Calculated properties

Formula  Space group  Method  Result
trigonal Zn₄In₈Se₁₅S  P3m1  r²SCAN  shear modulus 16 GPa; elastic modulus (E) 42 GPa
triclinic Zr₆RuO  P1̄  r²SCAN  shear modulus 65.3 GPa; elastic modulus (E) 167 GPa; Poisson ratio 0.28; volumetric mass density 7.19 g cm⁻³; B 128 GPa; universal elastic anisotropy index 0.32
tetragonal Sc₃Pt₂Au  P4/mmm  r²SCAN  shear modulus 43.4 GPa; elastic modulus (E) 118 GPa; Poisson ratio 0.36; volumetric mass density 10.9 g cm⁻³; B 138 GPa; universal elastic anisotropy index 0.21
BaC2O2N2  R-3c  r²SCAN  shear modulus 12.5 GPa; elastic modulus (E) 34.6 GPa; Poisson ratio 0.39; volumetric mass density 3.72 g cm⁻³; B 41.9 GPa; universal elastic anisotropy index 14
tetragonal ZrIrGa₅  P4/mmm  r²SCAN  shear modulus 50.0 GPa; elastic modulus (E) 132 GPa; Poisson ratio 0.32; volumetric mass density 8.82 g cm⁻³; B 123 GPa; universal elastic anisotropy index 0.26
tetragonal WRu₂Zn  P4/mmm  r²SCAN  shear modulus 96.8 GPa; elastic modulus (E) 257 GPa; Poisson ratio 0.33; volumetric mass density 13.3 g cm⁻³; B 249 GPa; universal elastic anisotropy index 1.0
tetragonal Sr₈P₅Se  I4̄  r²SCAN+rVV10  shear modulus 26.3 GPa; elastic modulus (E) 65.8 GPa; Poisson ratio 0.25; volumetric mass density 3.94 g cm⁻³; B 44.4 GPa; universal elastic anisotropy index 0.38
Ta3Sb(PO4)6  R3  r²SCAN  shear modulus 31.4 GPa; elastic modulus (E) 79.3 GPa; Poisson ratio 0.26; volumetric mass density 4.17 g cm⁻³; B 55.0 GPa; universal elastic anisotropy index 1.5
rhombohedral strontium dithionate  R3  r²SCAN+rVV10  shear modulus 4.4 GPa; elastic modulus (E) 11.6 GPa; Poisson ratio 0.32; volumetric mass density 2.50 g cm⁻³; B 8.8 GPa; universal elastic anisotropy index 5.5
CsCa3BiTi3Ta2O16  P-1  r²SCAN  shear modulus 59 GPa; elastic modulus (E) 149 GPa
cubic Dy₂MgS₄  Fd3̄m  r²SCAN  shear modulus 27 GPa; elastic modulus (E) 71 GPa
NbIr2  I41/amd  r²SCAN  shear modulus 147 GPa; elastic modulus (E) 381 GPa
tetragonal CoAuZn₂  P4/mmm  r²SCAN  shear modulus 45.6 GPa; elastic modulus (E) 123 GPa; Poisson ratio 0.35; volumetric mass density 11.7 g cm⁻³; B 134 GPa; universal elastic anisotropy index 2.9
trigonal MgMnTeO₆  P312  r²SCAN+U  shear modulus 77.9 GPa; elastic modulus (E) 196 GPa; Poisson ratio 0.26; volumetric mass density 5.18 g cm⁻³; B 126 GPa; universal elastic anisotropy index 0.65
trigonal Pt₃Bi₄Te₂  P31m  GGA-PBEsol  shear modulus 19 GPa; elastic modulus (E) 52 GPa
triclinic CuFe₂V₃O₁₂  P1̄  r²SCAN+U  shear modulus 33.6 GPa; elastic modulus (E) 88.2 GPa; Poisson ratio 0.31; volumetric mass density 3.71 g cm⁻³; B 70.6 GPa; universal elastic anisotropy index 0.79